Simulation summary

formula, symmetry, theory, result
monoclinic SrSn2F6, C2/c, r²SCAN, calculated volume deformation potential of the minimum direct band gap 0.07 eV; modulus of hydrostatic compression 23.2 GPa
cubic Ni3ZnN, Pm-3m, GGA-PBEsol, mass per unit volume 8.31 g/cm³; decomposition energy (negative if stable) -1 meV atom⁻¹; DOS at E_F 0.53 per eV per atom
ErSi, Pnma, r²SCAN, bulk modulus 99 GPa
hexagonal RhIn6Ge2, P-62m, r²SCAN, electronic DOS at the Fermi energy 0.32 per eV per atom
CaFI/MoTe2 van der Waals heterostructure, -, r2SCAN+rVV10 with HSE06 band edges, conduction band step from MoTe2 to CaFI 1.86 eV
triclinic C10H24Cl3CuN, P-1, r2SCAN+rVV10, nearest-neighbour N–H distance 1.03 angstrom; nearest-neighbour H–C distance 1.09 angstrom; nearest-neighbour Cu–Cl distance 2.20 angstrom
orthorhombic SrYAuSe3, Pnma, r2SCAN+rVV10, heat of formation -1.7 eV/atom
monoclinic C2H4N6O2, C2/c, r2SCAN+rVV10, calculated direct gap E_g^dir 2.06 eV
orthorhombic ordered Al0.5In0.5Pt, Cmcm, SevenNet-0 (machine-learned potential), lowest optical-branch frequency at the BZ center (negative for an imaginary mode) 46.46 cm^-1
monoclinic ordered SrZn0.5Cd1.5GeSi, C2, HISS, calculated E_gap 0.0 eV
trigonal VFeGaC, P-3m1, r²SCAN, "near-Fermi-level density of states (DOS, window half-width ≈ 0.2 eV) 0.588 states/eV per atom; DOS spin polarization near E_F -24.97 %; arithmetic mean of the Voigt and Reuss shear moduli 101.7 GPa; VRH Young's modulus 258.6 GPa; elastic constant C11 318.2 GPa; elastic constant C12 101.1 GPa"
orthorhombic Hf3Ru4Al, Pmmm, r²SCAN, elastic stiffness constant C44 136 GPa; elastic stiffness constant C55 94.2 GPa; elastic stiffness constant C66 92.6 GPa